Calculated properties

r2SCAN+rVV10 predicts that orthorhombic TlBiCu2O4 (space group Imm2) has a net magnetic moment of 0.00 μB/formula unit.

r2SCAN+rVV10 gives orthorhombic Rb3SeS2 (space group Immm) a net moment of 0.00 μB/formula unit.

r²SCAN predicts that Ba2MgPtO6 (space group Fm-3m) has a total magnetic moment per formula unit of 2.0 μB.

HISS gives orthorhombic VNbO4 (space group Pmma) (remark: another spin order may be lower) a magnetic moment of 2.00 μB/formula unit.

r²SCAN gives monoclinic NiP4 (space group Pc) a magnetic moment of 0.00 μB per formula unit.

r²SCAN predicts that monoclinic CsKFe2O4 (space group P2_1) has a magnetic moment of 0.00 μB per formula unit.

DFT-LDA predicts that TiAu2 (space group I4/mmm) has a total magnetic moment of 0.00 μB per formula unit.

r²SCAN gives ZrRhBi (space group F-43m) a magnetic moment per formula unit of 0.00 μB.

HSE gives monoclinic Cu2Al2TeS3 (space group C2) a magnetic moment of 0.00 μB/formula unit.

DFT-LDA gives D019 MoCo3 a total magnetic moment of 0.00 μB per formula unit.

vdW-DF-cx predicts that rhombohedral Tl4(OH)Cl3 (space group R3) has a magnetic moment of 0.00 μB per formula unit.

r2SCAN+rVV10 predicts that orthorhombic GeNb3Te6 (space group Pnma) (remark: the magnetic order is undecided) has a magnetic moment of 0.00 μB per formula unit.

r2SCAN+rVV10 predicts that orthorhombic SnF4 (space group Ccce) has a magnetic moment of 0.00 μB per formula unit.

optB86b-vdW predicts that hexagonal Pd2Ge (space group P-62m) has a net moment per formula unit of 0.00 μB.

r2SCAN+U+rVV10 predicts that tetragonal Rb4Cr3Cl10 (space group I4/mmm) (remark: the magnetic order is undecided) has a total magnetic moment of 12.00 μB per formula unit.

r2SCAN+U+rVV10 gives monoclinic Cu5TaO6 (space group C2/c) a net moment per formula unit of 0.00 μB.

r²SCAN gives Fe2RhPt5 (space group Pbam) a total magnetic moment of 9.67 μB/formula unit.

r²SCAN gives SrY11Zn2S10 (space group P4/nmm) a total spin moment of 0.00 μB per formula unit.

rSCAN gives MnCu4Zn5 (space group P4/mmm) (remark: other calculations of this phase find no net moment) a total spin moment of 3.29 μB/formula unit.

RPBE gives Sc2NiFeO6 (space group R3) (remark: another spin order may be lower) a net moment of 2.0 μB/formula unit.

GGA-PBEsol gives CrAgTe4 (space group P2/m) a total spin moment of 0.00 μB/formula unit.

r2SCANh predicts that tetragonal Heusler Rh2FeSn has a total spin moment of 4.25 μB per formula unit.

r²SCAN gives cubic LiYRuH6 (space group F-43m) a magnetic moment of 0.00 μB/formula unit.

GGA-PBE gives tetragonal La2RuAlO6 (space group P4/mmm) (remark: another spin order may be lower) a total spin moment per formula unit of 0.68 μB.

r²SCAN predicts that TaCo2Rh (space group P4/mmm) has a net moment per formula unit of 1.81 μB.

vdW-DF-C09 gives tetragonal NiSbO4 (space group I4_1md) a total magnetic moment of 0.97 μB per formula unit.

r²SCAN predicts that rhombohedral Zr4Tl2AlN2 (space group R3m) has a total magnetic moment of 0.00 μB per formula unit.

OFR2 gives orthorhombic CoAl6 (space group Cmcm) a magnetic moment of 0.00 μB per formula unit.

vdW-DF3-opt2 predicts that tetragonal Cd2SiTe4 (space group I-42m) has a net moment of 0.00 μB/formula unit.

GGA-PBE gives chalcopyrite MgSiN2 a total magnetic moment of 0.00 μB per formula unit.

PBE0 predicts that monoclinic Dy2MgTiO6 (space group P2_1/c) (remark: 4f moments left out) has a magnetic moment of 0.00 μB per formula unit.

SCAN predicts that SbVTe4 (space group P-6m2) (remark: another spin order may be lower) has a net magnetic moment of 1.13 μB/formula unit.